r²SCAN gives VFe$_2$Rh$_3$ (Cmmm, #65) a magnetic moment per formula unit of 6.62 μB.
HSEsol gives Mg3Sb2 (P-3m1) a magnetic moment of 0.00 μB per formula unit.
r²SCAN gives Na$_2$Hf$_3$BS$_4$ (R$\bar{3}$m, #166) a total spin moment of 0.00 μB/formula unit.
r²SCAN+rVV10 gives TlAlS (P31m, #157) a net moment per formula unit of 0.00 μB.